DFT results

When NiMg5Nd in No. 63 is calculated with DFT (r2SCAN), the reflectivity at 450 nm is 67 %, the reflectivity at 550 nm is 67 %, the reflectivity at 633 nm is 67 % and the reflectivity at 650 nm is 67 %.
When Rh8Ru in No. 139 is calculated with DFT (r2SCAN), the CIELAB lightness L* is 93, the a* coordinate in CIELAB color space is -1, the CIELAB b* (+ yellow, − blue) is 3 and the CIE 1976 a,b chroma is 3.
When Zr3Ni4Bi2Sb2 in I-42m (at 600 K) is calculated with DFT (r2SCAN), the 50% quantile of the κ_L-weighted phonon frequency distribution is 44 1/cm and the 90% quantile of the κ_L-weighted phonon frequency distribution is 124 1/cm.
We ran DFT (r2SCAN) on C3H9AlCl3P in No. 11 and found that its band gap E_g neglecting spin-orbit coupling (r2SCAN) is 6.01 eV.
We ran DFT (r2SCAN) on Sc6Co2Si in Immm and found that its number of electrons per f.u. not assigned to any atom is 0.41.
We ran DFT (r2SCAN) on MnLaN3 in No. 12 and found that its energy separation to the next valence band of the same spin is 0.13 eV.
We ran hybrid DFT (HSE06) on Y2SrBaO5 in No. 2 (-0.75% biaxial strain in the (001) plane) and found that its calculated E_g^dir is 4.714 eV.
When Gd on top of CdS (000-1) is calculated with r²SCAN with HSE06 band edges (remark: this method failed a lab check: a barrier's change between two contacts on one III–V crystal; this method failed a lab check: a barrier's change between two nitrides or other such compounds on Si or Ge; 4f levels left out), the E_c − E_F at the interface is -0.69 eV and the E_F − E_v at the interface is 2.85 eV.
When Ru2NbHf in No. 123 is calculated with DFT (r2SCAN), the reflectivity at 450 nm is 53 %, the reflectivity at 550 nm is 55 %, the reflectivity at 633 nm is 51 % and the reflectivity at 650 nm is 50 %.
We ran rVV10 on MoZrS4 in No. 59 (+3.6% uniaxial strain along [100]) and found that its lowest ω_opt(Γ) (< 0 if imaginary) is 24.34 1/cm.
When Al2Se2S in No. 44 (at 600 K) is calculated with r²SCAN+rVV10, the frequency at which the normalised accumulated lattice thermal conductivity for 100 nm crystallites reaches 50% is 67 1/cm and the frequency at which the normalised accumulated lattice thermal conductivity for 100 nm crystallites reaches 90% is 134 1/cm.
We ran DFT (r2SCAN) on SnAu3Ba in No. 129 and found that its V/N is 25.7 Å^3/atom.
We ran DFT (r2SCAN) on RuV3Hf2 in No. 166 and found that its absorption cross section per unit volume of a small sphere in water from 400 to 700 nm is 11 μm²/μm³ and its absorption cross section per unit volume of a small sphere in water from 700 to 1350 nm is 2.9 μm²/μm³.
We ran r²SCAN+U on TlCoCl3 in P63/mmc and found that its E above hull is 14 meV/atom, its mass per unit volume is 4.96 g/cm^3 and its formation energy with SOC is -1.072 eV atom⁻¹.
We ran DFT (PBEsol) on InCu2AgPd2 in No. 187 and found that its V/N is 14.8 Å^3/atom.
When conduction-band electrons in TiHfBa2O6 in No. 99 is calculated with r²SCAN with spin–orbit coupling, the S at carrier concentration 1e+18 cm⁻³ and T = 300 K is -507 μV/K, the S at carrier concentration 1e+19 cm⁻³ and T = 300 K is -312 μV/K, the S at carrier concentration 1e+20 cm⁻³ and T = 300 K is -137 μV/K and the S at carrier concentration 1e+21 cm⁻³ and T = 300 K is -38 μV/K.
When Zr on Y's site in cubic Y2O3 in Ia-3 (site 8a at 0 0 0, in the growth that favours it most) is calculated with r²SCAN with HSE06 band edges (remark: further charges may be stable), the defect formation energy at the valence band maximum (q = +1) is -4.19 eV and the defect formation energy at the valence band maximum (q = -1) is 6.19 eV.
When Al4Co2RhRu in No. 139 (+1.5% biaxial strain in the (001) plane) is calculated with DFT (PBEsol), the density of electronic states g(E) within roughly 0.2 eV on either side of the Fermi level is 0.306 states/eV per atom, the total energy per atom referenced to zero strain is 6.672 meV/atom and the avg. in-plane stress (+ = tension) is 5.645 GPa.
We ran DFT-LDA on Ba2Sr2Se3Te in I4/mmm and found that its conduction-band effective mass is 0.35 mₑ.
We ran Stillinger-Weber (force field) on CdHg4SeTe4 in No. 160 (+2.4% shear strain between [11-20] and [0001]) and found that its lowest ω_opt(Γ) (< 0 if imaginary) is 23.28 1/cm.
When Li3Mo2Ir6Ga in Immm is calculated with rev-vdW-DF2, the calculated band gap E_g is 0.00 eV.
We ran DFT-LDA on Ge6H16O4P2 in No. 2 (remark: doubtful: it includes the strain energy of another functional's geometry) and found that its heat of formation is -0.40 eV atom⁻¹.
We ran DFT (r2SCAN) on PtNiSr in No. 194 and found that its C11 is 179 GPa, its C12 is 90.4 GPa, its C13 is 41.9 GPa, its C33 is 102 GPa and its C44 is 30.6 GPa.
When PbIr2Y5 in No. 140 is calculated with DFT (r2SCAN), the V/N is 25.9 Å^3/atom.